Simulation summary

## TiTa₃C₂ (P3̄m1, No. 164)
r²SCAN results
unit cell volume: 163.3 Å³
number of atoms in the cell: 12

## Cu₄Co₃ (R3, No. 146)
EAM (force field) results
unit cell volume (hexagonal axes): 241.5 Å³
number of atoms in the cell: 21

## RuTiCa₂O₆ (I4/m, No. 87)
PBE+rVV10L results
unit cell volume: 229.1 Å³
number of formula units Z: 2

## B2 LaMg
r²SCAN results
unit cell volume (2 atoms): 62.89 Å³